Q: What does r2SCAN+rVV10 give for Ba₂CaS₃ (space group Immm, #71)?
A: The nearest neighbours (Ca–S) is 2.92 Å and the nearest neighbours (Ba–S) is 3.09 Å.

Q: What does r²SCAN give for Ag₃IrBr₂F₆ (space group C2/m, #12)?
A: The nearest neighbours (Ir–F) is 1.88 Å, the nearest neighbours (Ag–F) is 2.55 Å and the nearest neighbours (Ag–Br) is 2.57 Å.